Computed values

[r2SCAN] Ga3Sr3Ge2SbO14 (P321) (remark: signs depend on the cell's orientation): piezoelectric matrix element d11 (strain-charge form) = -4.9 pC/N, piezoelectric matrix element d14 (strain-charge form) = -0.7 pC/N